1. Pd3S4Cl2 [C2/m]: r²SCAN+rVV10 total magnetic moment 0.00 μB/formula unit
2. FeInO₃ [P6₃mc]: r²SCAN+U total magnetic moment 0.00 μB/formula unit
3. MgZr₄Al₃C₅Bi₂ [P6̄m2]: DFT-r2SCAN total magnetic moment 0.00 μB/formula unit
4. K2CO3 [P21/c]: r²SCANh total magnetic moment 0.00 μB/formula unit
5. MnRu₂Li [Fm3̄m]: DFT-r2SCAN (remark: not the ground state; doubtful) total magnetic moment 1.88 μB/formula unit
6. HfZrMoTiO₈ [P222]: r²SCAN+D3(BJ) (remark: another spin order may be lower) total magnetic moment 2.00 μB/formula unit
7. CsLiNpO₃ [Cmcm]: r²SCAN+U total magnetic moment 0.00 μB/formula unit
8. Co₂Zn₃ [I4/mmm]: r²SCAN+rVV10 total magnetic moment 2.96 μB/formula unit
9. Ni₃B (trinickel boride) [Pnma]: DFT-r2SCAN total magnetic moment 0.00 μB/formula unit
10. YNbB4 [Pbam]: DFT-r2SCAN total magnetic moment 0.00 μB/formula unit
11. Zn₂Ti₃O₈ [P6₃mc]: r²SCAN+rVV10 total magnetic moment 0.00 μB/formula unit
12. CsPb [P4₂/n]: DFT-r2SCAN total magnetic moment 0.00 μB/formula unit
13. Li₂TlIn [Fm3̄m]: DFT-PBEsol total magnetic moment 0.00 μB/formula unit
14. MoSn2 [P6222]: DFT-r2SCAN total magnetic moment 0.00 μB/formula unit
15. ScFe4B4 [P42/n]: DFT-r2SCAN total magnetic moment 0.00 μB/formula unit
16. Rb2NbVO6 [C2/m]: DFT-r2SCAN total magnetic moment 0.00 μB/formula unit
17. PbNiF₆ [R3̄]: r²SCAN+U total magnetic moment 0.00 μB/formula unit
18. K₄MgS₃ [C222₁]: r²SCAN+rVV10 total magnetic moment 0.00 μB/formula unit
19. Co4Cu3 [R-3m]: DFT-r2SCAN (remark: another spin order may be lower) total magnetic moment 7.09 μB/formula unit
20. Pb2GaSbO6 [R3]: DFT-r2SCAN total magnetic moment 0.00 μB/formula unit
21. Sr₃Mn₂Cu₂As₄ [P3̄m1]: DFT-r2SCAN total magnetic moment 0.00 μB/formula unit
22. POBr₃ (phosphoryl tribromide) [Pnma]: HSE06+D3 total magnetic moment 0.00 μB/formula unit
23. TaI4Br [Pmmn]: r²SCAN+D4 total magnetic moment 0.00 μB/formula unit
24. BaCaLa2 [P4mm]: DFT-r2SCAN total magnetic moment 0.00 μB/formula unit
25. MoPd₃Pt₃ [P6₃/m]: DFT-r2SCAN total magnetic moment 0.00 μB/formula unit
26. NaTa₁₁B₄Bi₂ [Pmm2]: DFT-r2SCAN total magnetic moment 0.00 μB/formula unit
27. MnCo2Al3 [P4/mmm]: DFT-r2SCAN (remark: doubtful; other calculations of this phase find no net moment) total magnetic moment 1.71 μB/formula unit
28. NaV3O8 [P21/m]: DFT-r2SCAN total magnetic moment 0.00 μB/formula unit
29. Na4NbO5 [C2/c]: DFT-r2SCAN (remark: the magnetic order is undecided) total magnetic moment 1.0 μB/formula unit
30. ZrMo₂ Laves phase: r²SCAN+rVV10 total magnetic moment 0.00 μB/formula unit
31. Na₂CaNpBr₈ [P2/m]: r²SCAN+rVV10 total magnetic moment 3.0 μB/formula unit
32. Mg₂NiP₂ [P3̄m1]: r²SCAN+rVV10 total magnetic moment 0.00 μB/formula unit